| crystal | symmetry | case | theory | remark | result |
|---|---|---|---|---|---|
| LaIr2Sb2 | P4/nmm | - | DFT-r2SCAN | - | average QTAIM atomic volume of La 22.0 Å^3; average QTAIM atomic volume of Ir 23.6 Å^3; average QTAIM atomic volume of Sb 20.2 Å^3 |
| (100) KEuPdO3 surface | C2/m | 18.9 Å slab | DFT-HSE06 | - | maximum atom-resolved spin moment 6.020 μB |
| La5Tc2O12 | C2/m | - | DFT-r2SCAN | - | average QTAIM atomic volume of La 18.9 Å^3; average QTAIM atomic volume of Tc 10.1 Å^3; average QTAIM atomic volume of O 14.5 Å^3 |
| y-yttrium pyrosilicate | - | - | DFT-r2SCAN | - | ΔE(VB1–VB2) 0.06 eV |
| Tl8Bi | I4/mmm | - | DFT-r2SCAN | - | free-carrier plasma energy without interband screening 5.76 eV; minimum Drude plasma frequency over polarization directions 5.55 eV; lowest-energy plasmon 10.30 eV; localised surface plasmon Q factor (−ε1/ε2) for 633 nm light 0.86; fraction of incident sunlight absorbed by an opaque specimen 23 %; visible transmittance T_vis at a film thickness of 10 nm 21 % |
| SrAg2Au | Cmcm | - | DFT-r2SCAN | - | ħω_p 4.40 eV; Fermi-surface rms average of vF 7.65 ×10⁵ m/s; ρ0 × λ 20.5 ×10⁻¹⁶ Ω m²; lowest Drude plasma frequency 3.26 eV; largest intraband plasma frequency 5.25 eV; resistivity scaling figure of merit ρλ for the best axis 15.6 ×10⁻¹⁶ Ω m² |
| CsSbH2Cl8 | P-1 | - | r²SCAN+rVV10 | - | effective mass of electrons at an angle of 5° to [1−11] 1.8 m_e; effective mass of electrons at an angle of 6° to [1−1−1] 2.3 m_e; effective mass of electrons at an angle of 15° to [110] 7.7 m_e |
| AuSn4(001) contact to CaPtO3(011) | - | - | r²SCAN+rVV10 with HSE06 band edges | this method failed a lab check: a barrier's change between two metals on one substrate | Ec − EF at the interface 1.22 eV; EF − Ev at the interface 1.89 eV |
| CrSbO4 | Cmmm | - | r²SCAN+U | - | Debye velocity vD 4.82 km s⁻¹; longitudinal sound velocity along the fastest direction 9.28 km s⁻¹; minimum acoustic velocity v_min over all propagation directions 2.81 km s⁻¹; Zac (polycrystalline) 48.2 MRayl; amorphous limit of the lattice thermal conductivity at 300 K from the Cahill model 1.43 W m⁻¹ K⁻¹ |
| KAgHfS3 | P21/m | - | r²SCAN shifted to the HSE06 gap | - | n∞ 2.42; ε∞ 5.87; refractive index at a wavelength of 589 nm 2.62; Δn(λ → ∞) 0.221; double refraction for 589 nm light 0.313; threshold energy for direct absorption of 1 per micrometer 2.55 eV |
| monoclinic hafnia | - | S replacing O paired with a Li interstitial | DFT-HSE06 | S_O–Li_i(+7) may not be converged; the host may rearrange around S_O–Li_i(+7); the host may rearrange around S_O(+6); S_O(+6) may not be converged; a level of S_O–Li_i may be missing | Eb for (S_O-Li_i)••••••• formed from S_O•••••• + Li_i• (isolated defects minus complex) -1.19 eV |
| Ta5Mo4Au | P4/mmm | - | DFT-r2SCAN | - | average volume per atom 16.9 Å³/atom |
| TaMoN | P4/nmm | - | r²SCAN, from the Fermi surface | - | ⟨ħω_p⟩ 5.54 eV |
| sulvanite-type Cu3TaS4 | P-43m | - | DFT-r2SCAN | - | B/G ratio 1.58; speed of longitudinal sound waves 3.95 km s⁻¹; transverse sound velocity 2.32 km s⁻¹; vm 2.57 km s⁻¹; ΘD 278 K; κ_min 0.63 W m⁻¹ K⁻¹ |
| (010) Cd2SeTe surface | Cm | 4.5 Å slab | HISS | - | surface ionization potential 6.50 eV |
| SrPt2ZnSi2 | P-3m1 | - | DFT-r2SCAN | - | 400–700 nm absorption cross section per volume of a sphere in water in the small-particle limit 25 μm²/μm³; 700–1350 nm absorption cross section per volume of a sphere in water in the small-particle limit 3.3 μm²/μm³ |